DFT results

1. Ga₄Se₃S (P6₃/mmc), wavelength: 405, thickness: 500, diameter: 20, bias: 1.2, gap: HSE06, bands: semilocal: AMSET (on r2SCAN's bands) mobility of electrons in the photodiode 225.6 cm²/(V s), mobility of holes in the photodiode 90.3 cm²/(V s)
2. KSbS₂ (C2/c), wavelength: 355, thickness: 2000, diameter: 80, bias: 5, gap: HSE06, bands: semilocal: AMSET (on r2SCAN's bands) mobility of electrons in the photodiode 19.5 cm²/(V s), mobility of holes in the photodiode 11.2 cm²/(V s)